{"formula": "monoclinic KHfS2F", "sg": "P2_1/m, monoclinic", "case": "Cl incorporated on the S sublattice (ClS), site 2e at 0.66 0.25 0.37", "xc": "hybrid DFT (HSE06)", "transition level above valence band (+1/0) [eV]": 2.67, "transition level below conduction band (+1/0) [eV]": 0.08}